Simulation summary

Al₂₃GdGeO₄₈Si₅ (P1, no. 1); DFT (r2SCAN); ρ 3.87 g cm⁻³; E_compound − E_competing phases 66 meV/atom
HfPd₆Ti (Fm3̄m, no. 225); DFT (r2SCAN); ρ 11.68 g cm⁻³; E_compound − E_competing phases 14 meV/atom; N(EF) 0.30 per eV per atom